Compound & Space group & Functional & Density [g/cm³] & Energy above competing phases [meV/atom] & States at Fermi level [per eV per atom] \\
\hline
AlPrZn & No. 12 & DFT-r2SCAN & 5.76 & -5 & 0.49 \\